Calculated properties

Ag1 Hf14 O32 Zr1 (No. 1) / PBE0 / unit cell volume 556.3 Å³ / number of atoms in the cell 48 / volume per atom 11.59 Å³
Co1 Ni1 (No. 70) / r²SCAN+rVV10 / unit cell volume 168.2 Å³ / number of atoms in the cell 16
In1 N2 S1 Zr4 (No. 187) / r2SCAN / unit cell volume 129.9 Å³ / number of atoms in the cell 8 / volume per atom 16.24 Å³
Cs1 Ga1 P1 (No. 71) / r²SCAN+rVV10 / unit cell volume 386.2 Å³ / number of formula units Z 4
Ba2 Cl7 Tm1 (No. 14) / r²SCAN+rVV10 / unit cell volume (40 atoms) 1087 Å³ / volume per atom 27.17 Å³
Cu3 P4 Sr2 (No. 72) / r2SCAN / unit cell volume (36 atoms) 658.4 Å³ / volume per atom 18.29 Å³
Al1 O1 Y3 (No. 221) / r²SCAN+rVV10 / unit cell volume 104.2 Å³ / number of formula units Z 1
Ca1 Cs2 H6 Sr1 (No. 225) / HSE06 / unit cell volume 850.4 Å³ / number of formula units Z 4
Hg1 Mg2 S6 Zn3 (No. 156) / MACE-MPA-0+D3(BJ) (machine-learned potential) / unit cell volume 257.8 Å³ / number of formula units Z 1 / volume per atom 21.48 Å³
CsMg2Zn2As3 (Pmmm) / PET-MAD-S 1.6 (machine-learned potential) / unit cell volume (8 atoms) 199.1 Å³
B6 N1 P5 (No. 189) / r²SCAN+rVV10 / unit cell volume (Z = 1) 191.1 Å³
C1 O2 Ta2 W1 (No. 38) / r2SCAN / unit cell volume 133.8 Å³ / number of atoms in the cell 12 / volume per atom 11.15 Å³